Computed values

NbCrMnAl (space group F-43m, #216)
functional: r2SCAN meta-GGA
distance between the nearest chromium and aluminum atoms: 2.62 Å
distance between the nearest niobium and chromium atoms: 2.62 Å
distance between the nearest niobium and manganese atoms: 2.62 Å

double perovskite Cs2AgAsCl6 (space group Fm-3m)
functional: r²SCAN+rVV10
distance between the nearest arsenic and chlorine atoms: 2.50 Å
distance between the nearest silver and chlorine atoms: 2.67 Å
distance between the nearest cesium and chlorine atoms: 3.66 Å

CeAl2PuO6 (space group C2)
functional: r²SCAN+U
distance between the nearest aluminum and oxygen atoms: 1.89 Å
distance between the nearest plutonium and oxygen atoms: 2.47 Å
distance between the nearest cerium and oxygen atoms: 2.48 Å

Cs3Tb2US6 (space group C2/m, #12)
functional: r²SCAN+rVV10
distance between the nearest terbium and sulfur atoms: 2.78 Å
distance between the nearest uranium and sulfur atoms: 2.83 Å
distance between the nearest cesium and sulfur atoms: 3.45 Å

CuSiF6·4H2O (space group P21/c)
functional: r²SCAN+U+rVV10
distance between the nearest hydrogen and oxygen atoms: 0.98 Å
distance between the nearest silicon and fluorine atoms: 1.67 Å
distance between the nearest hydrogen and fluorine atoms: 1.70 Å
distance between the nearest copper and oxygen atoms: 1.96 Å

TiNbAlC (space group P-3m1, #164)
functional: r2SCAN meta-GGA
distance between the nearest titanium and carbon atoms: 2.11 Å
distance between the nearest niobium and carbon atoms: 2.18 Å
distance between the nearest niobium and aluminum atoms: 2.88 Å

K2B12F12 (space group C2/c, #15)
functional: r2SCAN meta-GGA
distance between the nearest boron and fluorine atoms: 1.37 Å
distance between the nearest potassium and fluorine atoms: 2.64 Å

RbBiCl4 (space group C2/c, #15)
functional: r²SCAN+rVV10
distance between the nearest bismuth and chlorine atoms: 2.62 Å
distance between the nearest rubidium and chlorine atoms: 3.23 Å

La4Rh4O11 (space group Pm)
functional: r2SCAN meta-GGA
distance between the nearest rhodium and oxygen atoms: 2.01 Å
distance between the nearest lanthanum and oxygen atoms: 2.36 Å

Zr2FeP (space group Amm2, #38)
functional: r2SCAN meta-GGA
distance between the nearest iron and phosphorus atoms: 2.42 Å
distance between the nearest zirconium and iron atoms: 2.69 Å
distance between the nearest zirconium and phosphorus atoms: 2.71 Å

C14H10Cl4FeO2S7 (space group P-1, #2)
functional: r²SCAN+rVV10
distance between the nearest hydrogen and carbon atoms: 1.08 Å
distance between the nearest carbon and oxygen atoms: 1.33 Å
shortest C–C distance: 1.35 Å
distance between the nearest carbon and sulfur atoms: 1.66 Å
distance between the nearest iron and chlorine atoms: 2.19 Å

NbIrZn2 (space group F-43m, #216)
functional: r2SCAN meta-GGA
distance between the nearest iridium and zinc atoms: 2.68 Å
distance between the nearest niobium and iridium atoms: 2.68 Å
distance between the nearest niobium and zinc atoms: 2.68 Å